Computed values

derived from the RPA on the spins' coupling (on r2SCAN+U's orbitals) gives yttrium vanadium oxide (Y2V2O7) (Fd-3m) (remark: too small to rank the orders) an E_FM − E_AFM for the lowest antiparallel configuration (RPA) of -3 meV per magnetic atom.